Computed values

* H3AlSe3 (space group #19): PBE conventional cell volume 485.3 Å³, number of formula units Z 4, volume per atom 17.33 Å³
* TiGe (space group #194): MACE-MPA-0 (machine-learned potential) cell volume 86.71 Å³, number of formula units Z 2
* HgSnAs2 (space group #43): PBEsol unit cell volume 903.5 Å³, number of atoms in the cell 32
* γ-copper(I) bromide: optB86b-vdW unit cell volume (8 atoms) 181.7 Å³, volume per atom 22.71 Å³
* vacancy-ordered double perovskite cesium hexachlorostannate (space group #225): r2SCAN unit cell volume (Z = 4) 1152 Å³
* Li2Pt7Pd7 (space group #5): PET-OMat-S (machine-learned potential) cell volume (Z = 2) 480.0 Å³
* potassium hexafluorotitanate (space group #164): r2SCAN unit cell volume (9 atoms) 129.6 Å³
* KNaCuAsSe4 (space group #82): r²SCAN+rVV10 cell volume V 414.2 Å³, number of atoms in the cell 16, volume per atom 25.89 Å³
* ScAlCO (space group P63mc): r²SCAN+D4 volume of the unit cell (Z = 2) 92.08 Å³, volume per atom 11.51 Å³
* Y3Tl2Zn (space group #164): LDA cell volume V 143.6 Å³, number of formula units Z 1
* cotunnite-type MnF2 (space group Pnma): PBEsol (remark: not the ground state) cell volume (12 atoms) 130.7 Å³
* GaAl3O6 (space group #146): r2SCAN volume of the conventional unit cell (hexagonal axes) 263.2 Å³, number of formula units Z 3
* GaAl2Bi3 (space group P3m1): r²SCAN+D3(BJ) unit cell volume (6 atoms) 191.6 Å³
* titanium aluminide (space group #187): PBE unit-cell volume 33.35 Å³, number of atoms in the cell 2
* In4GaB2N7 (space group Imm2): PBEsol volume of the conventional unit cell 325.6 Å³, number of atoms in the cell 28
* Cd2TeS (space group #115): PBE cell volume (4 atoms) 122.4 Å³
* ScGe2SbS5 (space group #156): rVV10 volume of the unit cell (Z = 1) 199.8 Å³
* LaPdNiZn (space group #160): HSE12s cell volume V (hexagonal axes) 234.0 Å³, number of formula units Z 3
* demicheleite-(Cl) (bismuth sulfochloride): PBE+D3(BJ) cell volume V 303.3 Å³, number of atoms in the cell 12
* Pd5Pt (space group #123): PBEsol conventional cell volume 87.73 Å³, number of atoms in the cell 6
* TiPb2S6 (space group #164): PET-OMAD-S+D3(BJ) (machine-learned potential) conventional cell volume 183.8 Å³, number of atoms in the cell 9
* Cu2SnSeTe2 (space group #36): PBEsol cell volume (24 atoms) 630.5 Å³
* PtCoCu2Al6 (space group P3m1): PET-OMat-S (machine-learned potential) unit cell volume 149.8 Å³, number of atoms in the cell 10
* yttrium niobate (space group #14): PBEsol unit-cell volume 155.4 Å³, number of atoms in the cell 12
* CsCl-type cesium iodide (space group #221): PBE unit cell volume 101.6 Å³, number of atoms in the cell 2
* UPdSb2 (space group #129): SevenNet-l3i5 (machine-learned potential) unit-cell volume (8 atoms) 184.0 Å³
* ZnSnBi2 (space group #122): PBEsol unit cell volume 546.0 Å³, number of atoms in the cell 16, volume per atom 34.12 Å³
* Ge3Si7 (space group R3m): HSE06 volume of the conventional unit cell (hexagonal axes) 626.1 Å³, number of formula units Z 3
* Ba3(BO3)Br3 (space group #2): r²SCAN+rVV10 unit cell volume (Z = 4) 971.2 Å³, volume per atom 24.28 Å³
* D022 niobium trialuminide (space group #139): LDA cell volume V (8 atoms) 122.4 Å³, volume per atom 15.30 Å³
* Na2Sr(SO4)2 (space group #166): r2SCAN cell volume (hexagonal axes) 475.0 Å³, number of formula units Z 3, volume per atom 12.18 Å³
* MgSc4S5 (space group #87): r2SCAN conventional cell volume 353.6 Å³, number of atoms in the cell 20